DFT results

beta-KBH$_4$ by vdW-DF2 → unit cell volume 146.4 Å³, number of formula units Z 2
CaMoAsO6 (space group P312) by GGA-PBEsol (remark: doubtful) → unit cell volume 111.0 Å³, number of formula units Z 1
CoIr2Pt2Al4 (space group I4/mmm) by r²SCAN → unit cell volume (18 atoms) 241.0 Å³, volume per atom 13.39 Å³
Li2PbGeS4 (space group I-4) by PBE+D3(BJ) → unit cell volume 375.7 Å³, number of formula units Z 2
Sr2NdRuO6 (space group Fm-3m) by SevenNet-l3i5 (machine-learned potential) → unit cell volume (Z = 4) 610.4 Å³
LuBaTe$_2$Br (space group P4/mmm) by WC → unit cell volume 178.0 Å³, number of formula units Z 1
NiCu$_6$Ti (space group Pmm2) by EAM (force field) → unit cell volume (Z = 1) 100.2 Å³
SnCSi (space group C2/m) by PET-OMat-S (machine-learned potential) → unit cell volume (12 atoms) 209.2 Å³
Hg$_4$CdTe$_5$ (space group I$\bar{4}$m2) by Stillinger-Weber (force field) → unit cell volume 675.1 Å³, number of atoms in the cell 20
PtK$_2$As$_2$ (space group Cmcm) by optPBE-vdW → unit cell volume (Z = 4) 574.6 Å³, volume per atom 28.73 Å³
SnZnMg (space group P6$_3$mc) by r²SCAN → unit cell volume (6 atoms) 126.7 Å³
NiWTa$_2$ (space group P4/mmm) by HSE → unit cell volume 62.30 Å³, number of formula units Z 1, volume per atom 15.57 Å³
Al$_2$Co$_4$FeCr (space group R$\bar{3}$m) by r²SCAN → unit cell volume (hexagonal axes) 272.3 Å³, number of formula units Z 3
Ga$_2$InN$_3$ (space group Imm2) by r²SCANh → unit cell volume 150.5 Å³, number of atoms in the cell 12
Rb$_2$Pb$_2$AsBi (space group P3m1) by TM → unit cell volume 227.6 Å³, number of atoms in the cell 6
GeSnC$_3$ (space group R$\bar{3}$m) by optB88-vdW → unit cell volume (hexagonal axes) 392.5 Å³, number of formula units Z 6
Cu2GaAlSe4 (space group I-4) by PET-OMAD-S (machine-learned potential) → unit cell volume (16 atoms) 342.2 Å³
AgK$_5$Se$_3$ (space group P$\bar{6}$2m) by revPBE+D3(BJ) → unit cell volume (9 atoms) 309.0 Å³
H$_3$F$_6$N (space group P1) by HSE06+D3 → unit cell volume 142.1 Å³, number of formula units Z 1
RhTiAs (space group F$\bar{4}$3m) by PET-OMAD-S (machine-learned potential) → unit cell volume (12 atoms) 198.2 Å³
SnMnF$_8$ (space group Cmmm) by r²SCAN+rVV10 → unit cell volume 233.8 Å³, number of formula units Z 2
Tl$_2$Ca$_2$N (space group P$\bar{3}$m1) by rev-vdW-DF2 → unit cell volume 117.1 Å³, number of atoms in the cell 5
Pd$_2$SiS$_4$ (space group P4/nmm) by rev-vdW-DF2 → unit cell volume (14 atoms) 286.6 Å³
Ir$_4$ZrHf$_3$As$_4$ (space group P$\bar{4}$3m) by r²SCAN → unit cell volume (12 atoms) 227.4 Å³, volume per atom 18.95 Å³
Ag (space group C2/m) by EAM (force field) → unit cell volume (2 atoms) 34.20 Å³
GeIrF$_6$ (space group P3) by r²SCAN → unit cell volume 309.0 Å³, number of atoms in the cell 24, volume per atom 12.88 Å³
Mg$_2$GeSiP$_4$ (space group I$\bar{4}$) by r²SCAN → unit cell volume 342.2 Å³, number of formula units Z 2
NiSiO3 (space group R-3) by r²SCAN → unit cell volume (hexagonal axes) 261.0 Å³, number of formula units Z 6, volume per atom 8.700 Å³
Cu$_2$MgF$_{12}$ (space group P$\bar{4}$m2) by PBEsol+D3(BJ) → unit cell volume (15 atoms) 187.9 Å³
Nb2In7C (space group R-3m) by r²SCAN → unit cell volume (hexagonal axes) 652.8 Å³, number of formula units Z 3
TlThLi (space group P6$_3$/mmc) by GGA-PBE → unit cell volume (6 atoms) 150.4 Å³, volume per atom 25.06 Å³
RhIr$_3$ (space group Pm$\bar{3}$m) by HSE → unit cell volume (4 atoms) 55.39 Å³